DFT results

According to PBEsol, RuWO<sub>5</sub> (C2/c) (fixed TaWO<sub>5</sub> cell) has a density of electronic states g(E) within roughly 0.4 eV on either side of the Fermi level of 0.547 states/eV per atom.
According to r2SCAN, an arsenic-for-sulfur substitution (site 4 of 4) in Ta<sub>2</sub>WMoS<sub>8</sub> (Imm2) (substitution level 1/16) has a density of electronic states g(E) within roughly 0.4 eV on either side of the Fermi level of 0.475 states/eV per atom.
According to r2SCAN, 1T-VS<sub>2</sub> has a density of electronic states g(E) within roughly 0.4 eV on either side of the Fermi level of 0.538 states/eV per atom, a degree of spin polarisation around E<sub>F</sub> of 72.27 % and a maximum spin magnetic moment on a single atom of 1.110 Bohr magnetons.
At the PBEsol level, NbMo<sub>3</sub>Fe<sub>8</sub> (P3m1) (remark: doubtful) shows a density of electronic states g(E) within roughly 0.4 eV on either side of the Fermi level of 1.243 states/eV per atom, a degree of spin polarisation around E<sub>F</sub> of 8.18 % and a maximum spin magnetic moment on a single atom of 0.983 Bohr magnetons.
According to HSE06, an aluminum-for-nickel substitution in Mn<sub>5</sub>Ni (P-62m) (doped with 16.7% aluminum) has a density of electronic states g(E) within roughly 0.4 eV on either side of the Fermi level of 0.724 states/eV per atom.
According to r2SCAN+SOC, neutral gold on the calcium site in CaMg<sub>2</sub>Au<sub>2</sub> (P4/mmm) (30 atoms per supercell) (remark: doubtful: the cell's symmetry or starting geometry may have kept it from a lower structure) has a density of electronic states g(E) within roughly 0.4 eV on either side of the Fermi level of 0.399 states/eV per atom.
At the r2SCAN level, a neutral Ir vacancy in WMoIr3Co3 (P-6m2) (24-atom cell) shows a density of electronic states g(E) within roughly 0.4 eV on either side of the Fermi level of 0.688 states/eV per atom, a degree of spin polarisation around E<sub>F</sub> of -7.25 % and a maximum spin magnetic moment on a single atom of 1.531 Bohr magnetons.
According to r2SCAN+SOC, Pt<sub>2</sub>MgGa<sub>2</sub> (Cm) has a density of electronic states g(E) within roughly 0.4 eV on either side of the Fermi level of 0.327 states/eV per atom.